Calculated properties

r²SCAN+U shifted to the HSE06 gap predicts that NaMoSi₂O₆ in C2/c, no. 15 has a long-wavelength index of refraction of 1.81, a high-frequency dielectric constant ε∞ of 3.26, a RI at 589 nm of 1.83, a long-wavelength refractive-index anisotropy of 0.049, a birefringence at 589 nm of 0.053 and a constringence of 41.
r²SCAN shifted to the HSE06 gap+SOC predicts that CsRb₂Bi₂Br₉ in P3̄m1, no. 164 has a long-wavelength index of refraction of 2.12, a high-frequency dielectric constant ε∞ of 4.49, a RI at 589 nm of 2.37, a long-wavelength refractive-index anisotropy of 0.012, a birefringence at 589 nm of 0.032 and a direct optical absorption onset E_onset at 1 μm⁻¹ of 2.39 eV.
r²SCAN shifted to the HSE06 gap predicts that Cs₂AuF₄ in P4/mmm, no. 123 has a long-wavelength index of refraction of 1.54, a high-frequency dielectric constant ε∞ of 2.38, a RI at 589 nm of 1.56, a long-wavelength refractive-index anisotropy of 0.042, a birefringence at 589 nm of 0.051 and a constringence of 32.
r²SCAN+rVV10 shifted to the HSE06 gap gives CmBr₃ in Cmcm, no. 63 a long-wavelength index of refraction of 2.07, a high-frequency dielectric constant ε∞ of 4.29, a RI at 589 nm of 2.13, a long-wavelength refractive-index anisotropy of 0.102, a birefringence at 589 nm of 0.114 and a constringence of 27.